Simulation summary

Compound, Symmetry, Functional, Result
CaCoRuO6, P312, PBEsol+U, longitudinal piezoelectric e constant maximised over direction 0.51 C/m2; maximum longitudinal piezoelectric strain coefficient 6.1 pC/N; largest piezoelectric shear constant d 14.1 pC/N; absolute hydrostatic piezoelectric constant dh 0.0 pC/N; largest longitudinal piezoelectric voltage constant 26.7 mV m/N; max. thickness-mode k² 0.5 %
A-site-ordered spinel Cr4InCuS8, -, r2SCAN and PBEsol+U, longitudinal piezoelectric e constant maximised over direction 0.15 C/m2; maximum longitudinal piezoelectric strain coefficient 1.5 pC/N; largest piezoelectric shear constant d 2.7 pC/N; absolute hydrostatic piezoelectric constant dh 0.0 pC/N; largest longitudinal piezoelectric voltage constant 13.4 mV m/N; max. thickness-mode k² 0.1 %
rubidium zinc phosphate, P2_1, DFT (r2SCAN), longitudinal piezoelectric e constant maximised over direction 0.43 C/m2; maximum longitudinal piezoelectric strain coefficient 5.0 pC/N; largest piezoelectric shear constant d 7.2 pC/N; absolute hydrostatic piezoelectric constant dh 4.3 pC/N; largest longitudinal piezoelectric voltage constant 57.7 mV m/N; max. thickness-mode k² 2.3 %
CaLaCrSnO6, Pc, r2SCAN+U and HSE06, longitudinal piezoelectric e constant maximised over direction 0.12 C/m2; maximum longitudinal piezoelectric strain coefficient 1.0 pC/N; largest piezoelectric shear constant d 1.5 pC/N; absolute hydrostatic piezoelectric constant dh 0.4 pC/N; largest longitudinal piezoelectric voltage constant 6.7 mV m/N; max. thickness-mode k² 0.0 %
LaSi3N5, P2_12_12_1, DFT (r2SCAN), longitudinal piezoelectric e constant maximised over direction 0.44 C/m2; maximum longitudinal piezoelectric strain coefficient 2.1 pC/N; largest piezoelectric shear constant d 4.8 pC/N; absolute hydrostatic piezoelectric constant dh 0.0 pC/N; largest longitudinal piezoelectric voltage constant 15.9 mV m/N; max. thickness-mode k² 0.4 %
Mg3Cr2O8, C2221, r2SCAN+U and HSE06, longitudinal piezoelectric e constant maximised over direction 0.13 C/m2; maximum longitudinal piezoelectric strain coefficient 0.7 pC/N; largest piezoelectric shear constant d 6.5 pC/N; absolute hydrostatic piezoelectric constant dh 0.0 pC/N; largest longitudinal piezoelectric voltage constant 7.0 mV m/N; max. thickness-mode k² 0.1 %
K3Co2F7, C2, r2SCAN+U and HSE06, longitudinal piezoelectric e constant maximised over direction 0.03 C/m2; maximum longitudinal piezoelectric strain coefficient 0.3 pC/N; largest piezoelectric shear constant d 0.7 pC/N; absolute hydrostatic piezoelectric constant dh 0.1 pC/N; largest longitudinal piezoelectric voltage constant 5.2 mV m/N; max. thickness-mode k² 0.0 %
BiLaO3, R3c, DFT (r2SCAN), longitudinal piezoelectric e constant maximised over direction 2.54 C/m2; maximum longitudinal piezoelectric strain coefficient 84.4 pC/N; largest piezoelectric shear constant d 157 pC/N; absolute hydrostatic piezoelectric constant dh 21.7 pC/N; largest longitudinal piezoelectric voltage constant 186 mV m/N; max. thickness-mode k² 31.2 %
InMg2PN4, Pmn2_1, DFT (r2SCAN), longitudinal piezoelectric e constant maximised over direction 1.23 C/m2; maximum longitudinal piezoelectric strain coefficient 6.1 pC/N; largest piezoelectric shear constant d 8.4 pC/N; absolute hydrostatic piezoelectric constant dh 0.1 pC/N; largest longitudinal piezoelectric voltage constant 61.6 mV m/N; max. thickness-mode k² 5.6 %
Zn2HgS3, Fdd2, DFT (r2SCAN), longitudinal piezoelectric e constant maximised over direction 0.36 C/m2; maximum longitudinal piezoelectric strain coefficient 4.8 pC/N; largest piezoelectric shear constant d 8.4 pC/N; absolute hydrostatic piezoelectric constant dh 0.2 pC/N; largest longitudinal piezoelectric voltage constant 44.7 mV m/N; max. thickness-mode k² 1.0 %
Cu2BiLaO2Se2, P4mm, DFT (r2SCAN), longitudinal piezoelectric e constant maximised over direction 1.73 C/m2; maximum longitudinal piezoelectric strain coefficient 51.6 pC/N; largest piezoelectric shear constant d 133 pC/N; absolute hydrostatic piezoelectric constant dh 2.1 pC/N; largest longitudinal piezoelectric voltage constant 91.2 mV m/N; max. thickness-mode k² 5.8 %
Tl3NbSe4, I-43m, r2SCAN+rVV10 and r2SCAN, "longitudinal piezoelectric e constant maximised over direction 0.54 C/m2; absolute hydrostatic piezoelectric constant dh 0.0 pC/N; largest longitudinal piezoelectric voltage constant 324 mV m/N; max. thickness-mode k² 5.5 %; highest transverse thin-film piezoelectric coefficient e31,f 0.90 C/m2; max. energy harvesting FoM 4.4 GPa"
Cu3GeO4, Pmn2_1, PBEsol+U, "longitudinal piezoelectric e constant maximised over direction 0.64 C/m2; absolute hydrostatic piezoelectric constant dh 0.9 pC/N; max. thickness-mode k² 2.2 %; highest transverse thin-film piezoelectric coefficient e31,f 1.20 C/m2"
SnZn2S4, I-42m, DFT (r2SCAN), longitudinal piezoelectric e constant maximised over direction 0.19 C/m2; maximum longitudinal piezoelectric strain coefficient 2.6 pC/N; largest piezoelectric shear constant d 6.5 pC/N; absolute hydrostatic piezoelectric constant dh 0.0 pC/N; largest longitudinal piezoelectric voltage constant 34.0 mV m/N; max. thickness-mode k² 0.5 %
barium indate, Pmm2, DFT (r2SCAN), longitudinal piezoelectric e constant maximised over direction 0.62 C/m2; maximum longitudinal piezoelectric strain coefficient 6.7 pC/N; largest piezoelectric shear constant d 12.1 pC/N; absolute hydrostatic piezoelectric constant dh 0.1 pC/N; largest longitudinal piezoelectric voltage constant 44.8 mV m/N; max. thickness-mode k² 1.6 %